r2SCAN+rVV10 run on PuBr2 (space group P63mc) finished: distance to the convex hull = 38 meV per atom, cohesion energy = 4.00 eV/atom, DOS(EF) = 0.40 per eV per atom, bare Sommerfeld coefficient = 2.85 mJ/(mol K²), density ρ = 7.32 g cm⁻³, formation energy E_f calculated with spin–orbit coupling (SOC) = -1.721 eV/atom